[DFT (r2SCAN)] Pd4Ag3 [R-3m], (10-17) surface (remark: on (10−17), next to Pd): dissociation barrier of adsorbed O₂ (r2SCAN) = 0.45 eV, transition-state (TS) energy for O₂ splitting at the r2SCAN level = -0.321 eV